Computed values

- Hg4SSeTe2 (#1): Stillinger-Weber (force field) V/N 29.9 Å³/atom
- ordered InI0.8Cl0.2 (#79): r2SCAN+rVV10 computed E_g^dir 1.80 eV, computed E_g^SOC 1.73 eV
- Li2ZrTeO6 (#146), ion: Li, by: interstitial, directions: 1: r2SCAN (on a learned potential's structures, which DFT didn't relax again where its forces were small, with any size correction from that potential's own relaxations) diffusion barrier of interstitial lithium along the most favourable path 0.87 eV
- SrMg4Ir2 (#136): r²SCAN Mg–Ir nearest-neighbor distance 2.69 angstrom, Sr–Ir nearest-neighbor distance 3.16 angstrom
- PdGeO4 (#12), Ge-on-Pd antisite defect: r2SCAN+rVV10 with HSE06 band edges (+1/0) level relative to the valence band maximum 0.05 eV, donor ionization energy (+1/0) 3.06 eV
- beta′-MoO3 (P21/c): r²SCAN ΔE_f -2.07 eV atom⁻¹; vs experiment: MoO3 (orthorhombic MoO3 type, Pnma): formation enthalpy = -180.3 kcal/mol, or -1.955 eV/atom (298 K)
- Ba2Ir3AuSn4 (P-4m2): r²SCAN number of 5s electrons per tin atom in filled states 1.5, Sn 5s-band center vs. E_F (occupied states) -7.65 eV, number of 5p electrons per tin atom in filled states 2.8, Sn 5p-band center vs. E_F (occupied states) -3.15 eV
- CrMnFe (#156): r²SCAN avg. Im ε_inter for λ from 800 to 2500 nm 38
- LaMnNi2 (#166): r²SCAN number of 3d electrons per nickel atom in filled states 8.9, Ni 3d-band center vs. E_F (occupied states) -1.86 eV
- HfTiAs (P4/nmm): r²SCAN Ti–Ti nearest-neighbor distance 2.63 angstrom, Ti–As nearest-neighbor distance 2.66 angstrom, Hf–As nearest-neighbor distance 2.76 angstrom
- PbBi2F8 (#12): r²SCAN r2SCAN-calculated gap in the absence of spin-orbit effects 4.88 eV
- Sr2Pd2As (C2/m): r2SCAN+rVV10 imaginary part of the dielectric constant due to interband transitions at 0.5 eV 51, imaginary part of the dielectric constant due to interband transitions at 0.75 eV 25, imaginary part of the dielectric constant due to interband transitions at 1 eV 19, imaginary part of the dielectric constant due to interband transitions at 1.25 eV 15, imaginary part of the dielectric constant due to interband transitions at 1.5 eV 10, imaginary part of the dielectric constant due to interband transitions at 2 eV 11
- Ba5Al (#12): r²SCAN plasma energy ħω_p 2.01 eV, rms Fermi velocity ⟨v_F²⟩^(1/2) 3.19 ×10⁵ m/s, resistivity–mean free path product (ρλ) 40.6 ×10⁻¹⁶ Ω m², min. plasma freq. 1.52 eV, maximum plasma frequency 2.54 eV, electrical resistivity times electron mean free path (ρ·λ) for transport along the best axis 26.5 ×10⁻¹⁶ Ω m²
- Fe3RuIr4 (#51): r²SCAN Ru spin moment magnitude (with SOC) 0.19 μ_B
- TaMo (I4/mmm), (110) surface, 8.0 Å film: HSE06 computed band gap E_g 0.00 eV
- LaOsRhB2 (#22), 189Os Mössbauer resonance: r²SCAN Os Mössbauer isomer shift with respect to the ¹⁸⁹Ir source -1.12 mm/s